Simulation summary

Within HSE06, substitutional germanium on the aluminum site in amorphous AlN (atomic ratio Al:N = 50:50) (remark: this method failed its lab check in oxides; a learned potential made the glass) is found to have a site-to-site spread (1σ) of the (+1/0) transition level above the valence band maximum of 0.51 eV, a site-to-site spread (1σ) of the (0/-1) transition level above the valence band maximum of 0.68 eV and a site-to-site spread (1σ) of the (+1/-1) transition level above the valence band maximum of 0.53 eV.

Within HSE06+BSE, Sr₃VPO₈ (R3m, no. 160) (at 2.5 GPa) is found to have a binding energy Eb of the lowest-energy direct exciton of 2.036 eV, a lowest bright exciton energy of 4.203 eV and a n_BSE(589 nm) of 1.892.

MgAl₂O₄(111) [Fd3̄m] with a Li₂O(111) [Fm3̄m] overlayer was studied in r2SCAN+rVV10 with HSE06 band edges, where its VBO (Li₂O − MgAl₂O₄) equals 0.689 eV and its CBO (Li₂O − MgAl₂O₄) equals 0.0864 eV.

Substitutional fluorine on the oxygen site in MgCoBO₄ (Pnma, no. 62) (site 8d at 0.15 0.54 0.28) was studied in r2SCAN with HSE06 band edges, where its ZPL position for hole capture by a center of charge 0 equals 2.90 eV, its reorganisation energy λ for hole capture by a centre of charge 0 equals 0.96 eV, its mean phonon energy Eph for capture of a hole by the 0 charge state equals 69 meV, its lower-bound Huang-Rhys factor for capture of a hole by the defect with charge 0 equals 13.8, its ΔEb (classical, nonradiative hole capture, q = 0) equals 0.99 eV and its emission peak energy for radiative hole capture in charge state 0 equals 1.95 eV.